DFT results

[DFT (r2SCAN)] tetragonal Mn5NbTi4 (space group P4/mmm): density = 6.66 g/cm³
[DFT (r2SCAN)] Zn2MnAl3S8 (space group R-3m): nearest neighbours (Zn–S) = 2.33 Å, nearest neighbours (Al–S) = 2.41 Å, nearest neighbours (Mn–S) = 2.45 Å
[DFT (r2SCAN)] tetragonal GaSi2Y2 (space group P4/mbm): states at the Fermi level per eV per atom of its element (Y 4d) = 0.39, states at the Fermi level per eV per atom of its element (Ga 4s) = 0.21, states at the Fermi level per eV per atom of its element (Ga 4p) = 0.15, states at the Fermi level per eV per atom of its element (Si 3p) = 0.18
[r²SCAN + spin-orbit coupling] Ca5MgTe6 (space group C2/m): valence split off energy = 0.87 eV, valence spin splitting = 0.00 meV, valence spin splitting coefficient α = 0.00 eV Å, conduction spin splitting = 0.00 meV, conduction spin splitting coefficient α = 0.00 eV Å
[DFT (r2SCAN)] tetragonal Cu2SnTi (space group P4/mmm): states at Fermi level with spin-orbit coupling = 0.41 per eV per atom
[optB88-vdW] orthorhombic MoS4Sn (space group Pmma), biaxially strained by +0.8% in the (010) plane: density of states within about 0.4 eV of the Fermi level = 0.359 states/eV per atom
[DFT (r2SCAN)] cubic IrO6Sr2Zr (space group Fm-3m): magnetisation = 0.089 T, spin polarisation at Fermi level = -98 %
[r²SCAN+U] triclinic BaFeO8S2 (space group P-1), calculated at 300 K: lattice thermal conductivity = 1.6 W/(m K), isotopically pure lattice thermal conductivity = 1.6 W/(m K), lattice thermal conductivity in 100 nm grains = 1.4 W/(m K), lattice thermal diffusivity = 0.81 mm²/s, isochoric heat capacity = 2.03 MJ/(m³ K), heat capacity weighted anharmonic linewidth percent of frequency = 4.1